{"compound": "VTi3N2", "space_group": "Imma, no. 74", "method": "v2-sregTM", "calculated band gap Eg [eV]": 0.0}
{"compound": "HgCaBaAs2", "space_group": "Cmc21, no. 36", "method": "TASK", "calculated band gap Eg [eV]": 1.0}
{"compound": "CsPuTeO6", "space_group": "Imma", "method": "HSE06", "calculated band gap Eg [eV]": 2.2}
{"compound": "MnIrS3", "space_group": "R-3", "method": "HSE06", "calculated band gap Eg [eV]": 0.0}
{"compound": "C10H10Br2O2", "space_group": "Cc, no. 9", "method": "HSE06", "calculated band gap Eg [eV]": 2.7}
{"compound": "β-Mo2HfO8", "space_group": "C2/c, no. 15", "method": "G0W0 with spin-orbit coupling", "calculated band gap Eg [eV]": 4.8}
{"compound": "Ir4RuCr", "space_group": "C2/m, no. 12", "method": "HSE06", "calculated band gap Eg [eV]": 0.0}
{"compound": "EuBiO5N", "space_group": "Cm, no. 8", "method": "HSE06", "calculated band gap Eg [eV]": 0.4}